Formula & Functional & Remark & Result \\
\hline
tetragonal zirconia-structured HfO$_2$(101) covered by Cr(110) & r2SCAN+rVV10 & this method failed a lab check: a work of adhesion's change between two substrates & work of separation 2.03 J/m²; work of adhesion (at most twice the metal's surface energy) 2.03 J/m²; contact angle 111 degrees \\
film of Co$_2$AlSi$_2$(0001) on Ti$_5$Te$_4$(100) & r2SCAN+rVV10 & - & work of separation 0.655 J/m²; shortest distance across 2.50 Å; contact potential 1.26 eV \\
ZrSiO$_4$(100) covered by Rh(111) & r2SCAN+rVV10 & this method failed a lab check: a work of adhesion's change between two substrates & work of separation 1.08 J/m²; work of adhesion (at most twice the metal's surface energy) 1.08 J/m²; contact angle 127 degrees \\
bilayer BiOBr & r2SCAN+rVV10 & - & work of separation 0.308 J/m²; shear stiffness 25.3 GPa/nm; gap between the layers' outermost nuclei 2.599 Å \\
film of fcc Co(111) on tetragonal PbTiO$_3$(100) & r2SCAN+rVV10 & this method failed a lab check: work of separation & work of separation 1.70 J/m² \\
Pnma Sb2Se3(100) on Fm-3m MgSe(100) & r2SCAN+rVV10 & - & work of separation 0.357 J/m²; shortest distance across 2.73 Å; interface dipole -0.00573 eV \\
Bi$_2$O$_3$($\bar{1}$01) covered by Cu(111) & r2SCAN+rVV10 & this method failed a lab check: a work of adhesion's change between two substrates & work of separation 0.760 J/m²; work of adhesion (at most twice the metal's surface energy) 0.764 J/m²; contact angle 126 degrees \\
film of ZrTe$_5$(010) on LaZn$_5$(10$\bar{1}$0) & r2SCAN+rVV10 & - & work of separation 1.28 J/m²; shortest distance across 2.48 Å; contact potential 1.36 eV \\
film of PrOI(001) on Mg$_3$P$_2$(110) & r2SCAN+rVV10 & - & work of separation 0.19 J/m²; shortest distance across 3.26 Å; interface dipole -0.28 eV \\
film of hexagonal Co(10$\bar{1}$0) on Fe(110) & r2SCAN+rVV10 & - & work of separation 5.05 J/m²; shortest distance across 2.29 Å; contact potential -0.173 eV \\
film of NiGe(101) on TaNi$_2$(112) & r2SCAN+rVV10 & - & work of separation 3.70 J/m²; shortest distance across 2.28 Å; contact potential 0.89 eV \\
W$_2$C(111) covered by Li(110) & r2SCAN+rVV10 & - & work of separation 2.53 J/m²; work of adhesion (at most twice the metal's surface energy) 1.10 J/m²; contact angle 0 degrees; spacing 1.45 Å \\
film of PbTe(111) on BaS$_3$(101) & r2SCAN+rVV10 & - & work of separation 0.459 J/m²; shortest distance across 2.92 Å; interface dipole 0.470 eV \\
I222 Ag2BaSnS4(001) on Fm-3m RbBr(100) & r2SCAN+rVV10 & - & work of separation 0.279 J/m²; shortest distance across 3.23 Å; interface dipole 0.689 eV \\
Pnma MoGe2(101) on I-43d Bi4Ge3O12(100) & r2SCAN+rVV10 & this method failed a lab check: work of separation & work of separation 1.49 J/m² \\
film of ZrB$_2$(10$\bar{1}$1) on ZnSe$_2$(110) & r2SCAN+rVV10 & this method failed a lab check: work of separation & work of separation 2.09 J/m² \\
film of Ag(111) on Ba$_5$Nb$_4$O$_{15}$(0001) & r2SCAN+rVV10 & this method failed a lab check: work of separation & work of separation 0.552 J/m² \\
film of tetragonal BaTiO$_3$(100) on Rb$_2$HgO$_2$(001) & r2SCAN+rVV10 & - & work of separation 1.71 J/m²; shortest distance across 2.10 Å; interface dipole 4.63 eV \\
film of TiSi$_2$(010) (Fddd) on hexagonal CdSe(10$\bar{1}$0) & r2SCAN+rVV10 & this method failed a lab check: work of separation & work of separation 0.94 J/m² \\
film of Li(111) on Tm(0001), lattice match 4 & r2SCAN+rVV10 & - & work of separation 1.42 J/m²; shortest distance across 2.93 Å; contact potential -0.512 eV \\
film of rhombohedral CuAlO$_2$(01$\bar{1}$2) on SrCN$_2$(01$\bar{1}$2) & r2SCAN+rVV10 & - & work of separation 0.74 J/m²; shortest distance across 2.01 Å; interface dipole 1.38 eV \\
film of WO$_3$(001) on cubic HfO$_2$(110) & r2SCAN+rVV10 & - & work of separation 0.598 J/m²; shortest distance across 2.23 Å; interface dipole 0.803 eV \\
film of Ta(110) on CsAgO(101) & r2SCAN+rVV10 & this method failed a lab check: work of separation & work of separation 2.17 J/m² \\
P-3m1 Ta2C(0001) on Ima2 Ca2Al2O5(110) & r2SCAN+rVV10 & this method failed a lab check: work of separation & work of separation 1.47 J/m² \\